Computed values

Crystal  Space group  measured  Functional  Result
Hf2GaTe  No. 63  -  r2SCAN+rVV10  energy above hull 0.0 meV/atom; cohesive energy 5.48 eV/atom; states at Fermi level 0.30 per eV per atom; unenhanced Sommerfeld coefficient 2.84 mJ/(mol K²); density 10.68 g/cm³; formation energy with spin-orbit coupling -0.750 eV/atom
Y5PtAu2  No. 55  -  DFT (r2SCAN)  energy above hull 41 meV/atom; cohesive energy 4.98 eV/atom; states at Fermi level 0.83 per eV per atom; unenhanced Sommerfeld coefficient 15.76 mJ/(mol K²); density 8.43 g/cm³; formation energy with spin-orbit coupling -0.859 eV/atom
PtNiAl2  No. 123  -  PBEsol+DMFT  electronic heat capacity coefficient γ 3.688 mJ/(mol K²)
CsPdS  No. 12  -  r2SCAN+rVV10  energy above hull 58 meV/atom; cohesive energy 3.62 eV/atom; states at Fermi level 0.22 per eV per atom; unenhanced Sommerfeld coefficient 1.53 mJ/(mol K²); density 5.20 g/cm³
TiRhPdPt  No. 47  -  DFT (r2SCAN)  energy above hull 31 meV/atom; cohesive energy 5.74 eV/atom; states at Fermi level 0.80 per eV per atom; unenhanced Sommerfeld coefficient 7.52 mJ/(mol K²); density 12.92 g/cm³; formation energy with spin-orbit coupling -0.760 eV/atom
TiAl2  No. 59  -  PBEsol+DMFT  electronic heat capacity coefficient γ 6.048 mJ/(mol K²)
Mg6MnS8  No. 225  -  DFT (r2SCAN)  vibrational entropy (50 K) 14 J/(mol K); vibrational entropy (100 K) 81 J/(mol K); vibrational entropy (200 K) 244 J/(mol K); vibrational entropy (298 K) 370 J/(mol K); vibrational entropy (600 K) 616 J/(mol K); vibrational entropy (1000 K) 806 J/(mol K)
Lu3Rh9Sn3Si2  No. 189  -  DFT (r2SCAN)  energy above hull 0.0 meV/atom; cohesive energy 5.71 eV/atom; states at Fermi level 0.19 per eV per atom; unenhanced Sommerfeld coefficient 7.7 mJ/(mol K²); density 11.02 g/cm³; formation energy with spin-orbit coupling -0.934 eV/atom
Au6ZnGe  No. 139  -  DFT (r2SCAN)  energy above hull 86 meV/atom; cohesive energy 3.22 eV/atom; states at Fermi level 0.29 per eV per atom; unenhanced Sommerfeld coefficient 5.52 mJ/(mol K²); density 15.67 g/cm³; formation energy with spin-orbit coupling 0.011 eV/atom
AgMnSnSe4  No. 74  -  DFT (r2SCAN)  vibrational entropy (50 K) 43.4 J/(mol K); vibrational entropy (100 K) 113.4 J/(mol K); vibrational entropy (200 K) 214.9 J/(mol K); vibrational entropy (298 K) 280.7 J/(mol K); vibrational entropy (600 K) 400.4 J/(mol K); vibrational entropy (1000 K) 489.3 J/(mol K)
IrNi2MgB  No. 123  -  PBEsol+DMFT  electronic heat capacity coefficient γ 1.580 mJ/(mol K²)
L12 LuPt3  -  -  DFT (r2SCAN)  energy above hull 0.0 meV/atom; cohesive energy 6.46 eV/atom; states at Fermi level 0.74 per eV per atom; unenhanced Sommerfeld coefficient 7.00 mJ/(mol K²); density 18.98 g/cm³; formation energy with spin-orbit coupling -1.085 eV/atom
SrSc2ZrO6  P-3m1  -  DFT (r2SCAN)  lowest optical phonon at the zone centre (negative if imaginary) 67.92 cm⁻¹; mean linear thermal expansion coefficient at 300 K 8.134 10⁻⁶/K; heat capacity at constant pressure at 300 K 198.4 J/(mol K); entropy at 298.15 K 205.8 J/(mol K)
Hf2In3  No. 43  -  DFT (r2SCAN)  energy above hull 58 meV/atom; cohesive energy 4.18 eV/atom; states at Fermi level 0.41 per eV per atom; unenhanced Sommerfeld coefficient 4.75 mJ/(mol K²); density 10.71 g/cm³; formation energy with spin-orbit coupling -0.201 eV/atom
Ti3V3N  Fd-3m  -  DFT (r2SCAN)  energy above hull 83 meV/atom; cohesive energy 5.24 eV/atom; states at Fermi level 1.10 per eV per atom; unenhanced Sommerfeld coefficient 18.13 mJ/(mol K²); density 5.52 g/cm³
CsCl-type RuSi  No. 221  density 8.5 g/cm³ (β, B2)  DFT (r2SCAN)  volume at 300 K 12.48 Å³/atom; density at 300 K 8.59 g/cm³; static bulk modulus 280 GPa; bulk modulus at 0 K 274 GPa; bulk modulus at 300 K 269 GPa; heat capacity at constant pressure at 300 K 45.0 J/(mol K)
Ag4Cd2Al3  No. 160  -  r2SCAN, harmonic  ratio of the lowest phonon gap's upper edge to its lower (1 if there is no gap) by r2SCAN 1; zero-point energy by r2SCAN 25.2 meV per atom; vibrational entropy at 298 K by r2SCAN 354.6 J/(mol K)
MnRhAsO6  No. 163  -  r2SCAN+U  energy above hull 93 meV/atom; states at Fermi level 0.41 per eV per atom; unenhanced Sommerfeld coefficient 8.73 mJ/(mol K²); density 5.92 g/cm³
Co6GeB2  Immm  -  DFT (r2SCAN)  energy above hull 64 meV/atom; cohesive energy 5.04 eV/atom; states at Fermi level 0.69 per eV per atom; unenhanced Sommerfeld coefficient 14.58 mJ/(mol K²); density 8.59 g/cm³
high-temperature BaGeO3  -  -  DFT (r2SCAN)  bulk modulus at 0 K 54 GPa; bulk modulus at 300 K 52 GPa; heat capacity at constant pressure at 300 K 98.5 J/(mol K); specific heat at 300 K 0.383 J/(g K)
Y2RhIrGa2  No. 26  -  DFT (r2SCAN)  energy above hull 0.0 meV/atom; cohesive energy 5.36 eV/atom; states at Fermi level 0.66 per eV per atom; unenhanced Sommerfeld coefficient 9.30 mJ/(mol K²); density 8.93 g/cm³; formation energy with spin-orbit coupling -0.940 eV/atom
Sr2AgSi  No. 160  -  r2SCAN+rVV10  energy above hull 92 meV/atom; cohesive energy 3.30 eV/atom; states at Fermi level 0.41 per eV per atom; unenhanced Sommerfeld coefficient 3.88 mJ/(mol K²); density 3.76 g/cm³
MoC  No. 11  MoC (phase not stated): Sommerfeld coefficient 4.4 mJ/(mol K²) (nearly stoichiometric, composition closest to 1:1)  PBEsol+DMFT  electronic heat capacity coefficient γ 2.486 mJ/(mol K²)
MgPdAuZn  No. 47  -  DFT (r2SCAN)  energy above hull 60 meV/atom; cohesive energy 3.22 eV/atom; states at Fermi level 0.32 per eV per atom; unenhanced Sommerfeld coefficient 3.00 mJ/(mol K²); density 10.5 g/cm³; formation energy with spin-orbit coupling -0.548 eV/atom